Computed values

r2SCAN predicts that YRhGa (space group Pnma) has a unscreened plasma energy of free electrons of 3.03 eV, a least unscreened plasma energy over polarisations of 2.56 eV, a lowest plasmon of 14.38 eV, a sunlight absorbed by an opaque piece of 46 %, a daylight through a 10 nm film of 25 % and a width of hyperbolic range of 0.00 eV. PBEsol gives Ca4As2ClI (space group R-3m) a static dielectric constant of 14.4. r2SCAN gives CsLiSe (space group P4_2/mmc) a hole mass (harmonic mean over directions) of 1.832 m_e. In the lab, Ag5Pb2O6 (P-31m) shows a = 5.932, c = 6.41 Å. r2SCAN predicts that Ag5Pb2O6 (space group P-31m) has a lattice constant a of 5.946 Å and a lattice constant c of 6.468 Å.